Calculated properties

Q: What does r2SCAN meta-GGA give for the (100) surface of Tm2Mo2C3 (space group C2/m) (ending in half a plane of C over Tm)?
A: The displacement of surface carbon atoms away from the middle of the slab is -0.29 Å.

Task: estimate the r2SCAN meta-GGA result for a neutral sulfur-site vacancy (V(S)) in hexagonal Ga₂S₃ (space group P6₁) (6a position, fractional coordinates 0.01, 0.67, 0.71, sulfur-rich environment).
Answer: defect formation energy 1.65 eV

Q: What does r2SCAN meta-GGA give for Y₄AuInO (space group Cmcm)?
A: The principal component of the electric field gradient at the indium site is 2.12 ×10²¹ V/m², the electric field gradient asymmetry η at the indium nucleus is 0.59, the magnitude of the In quadrupole coupling constant is 39.6 MHz, the highest pure quadrupole resonance frequency of indium is 6.41 MHz, the principal component of the electric field gradient at the oxygen site is 2.62 ×10²¹ V/m² and the electric field gradient asymmetry η at the oxygen nucleus is 0.08.

Q: What does r2SCAN+rVV10 give for amorphous Sb21S61Te18 (remark: a learned potential made the glass; this method failed its lab check; its conductivities tend to be low)?
A: The thermal conductivity (Allen-Feldman, 100 K) is 0.147 W m⁻¹ K⁻¹, the thermal conductivity (Allen-Feldman, 150 K) is 0.159 W m⁻¹ K⁻¹, the thermal conductivity (Allen-Feldman, 200 K) is 0.165 W m⁻¹ K⁻¹, the thermal conductivity (Allen-Feldman, 250 K) is 0.169 W m⁻¹ K⁻¹, the thermal conductivity (Allen-Feldman, 400 K) is 0.173 W m⁻¹ K⁻¹ and the thermal conductivity (Allen-Feldman, 500 K) is 0.174 W m⁻¹ K⁻¹.